r²SCAN run on LiNbTe2 [P-3m1, #164] finished: volume of the unit cell = 96.48 Å³, number of formula units Z = 1, volume per atom = 24.12 Å³
r²SCAN run on Pt5Cu [Amm2, #38] finished: volume of the unit cell = 178.6 Å³, number of atoms in the cell = 12, volume per atom = 14.88 Å³
PBEsol run on LaZnIn2 [P4/mmm, #123] finished: volume of the unit cell (4 atoms) = 97.39 Å³
PET-MAD-S 1.6 (machine-learned potential) run on CdBiO2Cl [Cmcm, #63] finished: volume of the unit cell = 365.1 Å³, number of formula units Z = 4, volume per atom = 18.25 Å³
HSE06 run on Y5AgSe8 [I-4, #82] finished: volume of the unit cell (28 atoms) = 654.8 Å³, volume per atom = 23.38 Å³
r²SCAN+rVV10 run on K2Hf3Pd9As3P4 [P21/m, #11] finished: volume of the unit cell (Z = 2) = 712.3 Å³
TM run on W2TaMo3 [P4mm, #99] finished: volume of the unit cell (Z = 1) = 96.10 Å³
PBEsol run on TaNbW2O8 [Pm, #6] finished: volume of the unit cell = 135.6 Å³, number of formula units Z = 1
EAM (force field) run on Mg2Al [C2/c, #15] finished: volume of the unit cell = 254.4 Å³, number of formula units Z = 4
r²SCAN run on IrSbS [P21/c, #14] finished: volume of the unit cell (Z = 4) = 231.5 Å³
PBEsol run on Li2CdSiTe4 [I-42m, #121] finished: volume of the unit cell = 474.5 Å³, number of formula units Z = 2
r²SCAN run on La5NO2SeS3 [Cm, #8] finished: volume of the unit cell = 1087 Å³, number of atoms in the cell = 48, volume per atom = 22.65 Å³
r²SCAN+rVV10 run on Cu2Ni4Se5 [P63/mmc, #194] finished: volume of the unit cell (22 atoms) = 350.2 Å³
PET-MAD-S 1.6 (machine-learned potential) run on Mg4S3Te [Pm] finished: volume of the unit cell = 401.3 Å³, number of atoms in the cell = 16
r²SCAN run on Pd3Zn10 [Cm, #8] finished: volume of the unit cell = 737.4 Å³, number of formula units Z = 4, volume per atom = 14.18 Å³
r²SCAN run on Ta5Ge3 [I4/mcm] finished: volume of the unit cell = 528.0 Å³, number of formula units Z = 4
LDA run on Al2Ga2P3As [Fmm2] finished: volume of the unit cell = 652.1 Å³, number of atoms in the cell = 32, volume per atom = 20.38 Å³
r²SCAN run on Y5Pd2 [C2/c, #15] finished: volume of the unit cell (28 atoms) = 771.1 Å³
LDA run on BeO [Fm-3m] finished: volume of the unit cell = 46.70 Å³, number of atoms in the cell = 8
TM run on K2NiF4-type Ca2SiO4 [I4/mmm] finished: volume of the unit cell (Z = 2) = 149.5 Å³, volume per atom = 10.68 Å³
MACE-MPA-0+D3(BJ) (machine-learned potential) run on dehydroxylated pyrophyllite (Al2Si4O11) [P-1, #2] finished: volume of the unit cell (17 atoms) = 223.7 Å³
r²SCAN run on CaRhAuGa2 [P4/nmm, #129] finished: volume of the unit cell = 192.8 Å³, number of atoms in the cell = 10
r²SCAN run on Cs2MoS4 [Pnma, #62] finished: volume of the unit cell (Z = 4) = 961.0 Å³, volume per atom = 34.32 Å³
r²SCAN run on EuMgPt [Pnma, #62] finished: volume of the unit cell (12 atoms) = 272.2 Å³
r²SCAN run on Sc5Ge2As [I4/mcm, #140] finished: volume of the unit cell = 641.0 Å³, number of atoms in the cell = 32
PBEsol run on Rb2InGaAs2O [Cm, #8] finished: volume of the unit cell (Z = 2) = 358.2 Å³, volume per atom = 25.59 Å³
OFR2 run on HfZrMo2 [P4/mmm] finished: volume of the unit cell = 71.89 Å³, number of formula units Z = 1, volume per atom = 17.97 Å³
r²SCAN run on BaGa4Zn3 [P4/mmm] finished: volume of the unit cell (8 atoms) = 161.6 Å³, volume per atom = 20.21 Å³
PBE run on W6FeNi [Pm-3] finished: volume of the unit cell = 119.6 Å³, number of atoms in the cell = 8, volume per atom = 14.95 Å³
rVV10 run on B3P2N [Cmcm, #63] finished: volume of the unit cell (Z = 4) = 333.5 Å³, volume per atom = 13.90 Å³
vdW-DF-C09 run on ScSbSeTe2 [R3m, #160] finished: volume of the unit cell (hexagonal axes, Z = 3) = 425.8 Å³, volume per atom = 28.38 Å³
r²SCAN run on PtCo5Al6 [Cmmm, #65] (remark: doubtful) finished: volume of the unit cell (24 atoms) = 286.3 Å³